Formula	Symmetry	Case	Functional	Strain normal to the (11-20) plane [%]
wurtzite ZnS	P63mc	+1.5% biaxial strain in the (11-20) plane	GGA-PBEsol	-1.192